DFT results

Compound & Functional & Closest atomic contact across the interface [Å] & Interface dipole [eV] \\
\hline
C(0001) [P63/mmc]/Ba2ZnBi2(110) [Ibam] & r2SCAN+rVV10 & 3.10 & 1.81 \\